- Heusler Pd2TiSn: PBE unit cell volume (Z = 4) 270.7 Å³
- Sr2Te5Se (Cmm2): r²SCAN+rVV10 volume of the unit cell 514.2 Å³, number of formula units Z 2
- monoclinic LiCd2InTe3Se (Cm): PET-MAD-S 1.6+D3(BJ) (machine-learned potential) unit-cell volume 506.3 Å³, number of atoms in the cell 16
- orthorhombic La2S2Te (Immm): PET-OMat-S (machine-learned potential) unit cell volume (10 atoms) 362.0 Å³
- CrB-type SrSi: optB86b-vdW cell volume (Z = 4) 217.0 Å³
- rhombohedral WO3 (R3c): r2SCAN cell volume V (hexagonal axes, 24 atoms) 323.8 Å³
- trigonal Ba3HfZr2O9 (P-3m1): r2SCAN volume of the unit cell (Z = 1) 221.6 Å³
- tetragonal GaAl4N2P3 (I-4m2): AM05 unit-cell volume (Z = 2) 313.7 Å³